Crystal & Symmetry & Case & Theory & Isochoric heat capacity Cv [MJ/(m³ K)] \\
\hline
ScNb$_{3}$(PO$_{4}$)$_{6}$ & #146 & at a temperature of 300 K & DFT-r2SCAN & 1.86 \\